DFT results

Formula, Symmetry, Theory, Result
VFeNi6, P4/mmm, r²SCAN, shear modulus 111 GPa; elastic modulus (E) 285 GPa; ν 0.29; mass density 8.78 g/cm³; bulk modulus B 226 GPa; universal anisotropic index 0.70
Zr3NiIr2InGa2, Amm2, r²SCAN, compression modulus 161 GPa